Simulation summary

Formula	Symmetry	System	Method	Result	measured
Na2PaBr6	P-31c	-	r2SCAN+rVV10	net magnetic moment μ 0.11 μB/atom	-
NiCu	Cmmm	-	r2SCAN meta-GGA	bulk resistivity times mean free path along the axis where the product is largest 9.90 ×10⁻¹⁶ Ω m²	-
La2YInO6	P21/c	-	r2SCAN meta-GGA	mean on-site interatomic force constant (IFC) for La 178 N/m; mean on-site interatomic force constant (IFC) for Y 265 N/m; mean on-site interatomic force constant (IFC) for In 260 N/m; mean on-site interatomic force constant (IFC) for O 140 N/m	-
orthorhombic Sb2Se3	-	biaxial ε_∥ = -3%, (010) plane	TASK	theoretical E_gap 1.36 eV	unstrained Sb2Se3 (orthorhombic, Pnma): band gap = 1.2 eV